With r²SCAN+SOC, we obtain for a neutral Zr vacancy defect (site 1 of 4) in Zr2B (R3m, rhombohedral) (24-site supercell, μ_Zr at the Zr-rich limit) (remark: doubtful: it includes the strain energy of another functional's geometry) a formation energy of 4.04 eV. With r2SCAN meta-GGA, we obtain for a neutral Pd-on-Au antisite defect in SnAuPd2 (P4/mmm, tetragonal) (vs. pure elements, 32 atoms/cell) a formation energy of -0.74 eV.